Crystal; Space group; Case; Theory; Remark; Result; observed
NbFeSb; No. 216; -; r2SCAN; without LO-TO splitting; highest phonon wavenumber at q = 0 (without LO–TO splitting) 266 cm^-1; -
gamma'-MoC; P63/mmc; -; rSCAN; doubtful: it includes the strain energy of another functional's geometry; formation enthalpy -0.12 eV atom⁻¹; MoC (simple hexagonal, P-6m2): formation enthalpy -8.4 kJ/mol (298 K)
Ba2SiTe2S2; P21/m; at 300 K; r2SCAN+rVV10; -; "intragranular κ_lat along the a axis (grain size 100 nm) 0.84 W/(m·K); intragranular κ_lat along the b axis (grain size 100 nm) 1.5 W/(m·K); lattice contribution to the thermal conductivity along c within one grain of size 100 nm 0.92 W/(m·K)"; -
Ca3ZnMnO6; No. 167; -; r2SCAN+U; -; "me* in the ab plane 4.9 m_0; electron effective mass along c 5.5 m_0"; -
Sr3Al2Si2; No. 71; -; r2SCAN; -; ρλ along the worst axis 436 ×10⁻¹⁶ Ω m²; -
Sr3YFe4Sn12; No. 223; double counting: fixed, bands: pbesol, kelvin: 600; PBEsol+DMFT at 600 K with a fixed double counting; -; proportion of states on the magnetic ions at the poorer edge of the DMFT band gap, defined as 0 if the gap is absent or set by a broad band 0.00 %; -
Zn(V0.375Al0.625)2O4; No. 141; random alloy; r2SCAN+U; -; "ΔE_mix 12.9 meV/atom; interaction parameter Ω 0.193 eV per shared site; D_calc 4.83 g/cm^3; relative volume deviation from Vegard's law 0.2 %"; -
Li2ThTe3; No. 12; -; r2SCAN+rVV10; -; "mean Bader charge on lithium atoms 0.91 e; mean Bader charge on thorium atoms 2.05 e; mean Bader charge on tellurium atoms -1.29 e"; -
CGa4Cl6O; R3m; at 1 GPa; rVV10; -; volume per atom 24.2 Å3/atom; -
CsCl-type VRu; -; at 12 GPa; PBEsol+DMFT; -; "largest long-lived d-shell local moment in the paramagnetic state 0.399 μ_B; maximum equal-time d-shell moment 1.867 μ_B; m*/m_band 1.339"; -
Ti4AgN2; No. 63; -; r2SCAN; -; "450 nm reflectance 49 %; 550 nm reflectance 51 %; 633 nm reflectance 53 %; 650 nm reflectance 53 %"; -
Li3SbS4; No. 31; -; PBEsol; -; volume per atom 21.5 Å3/atom; -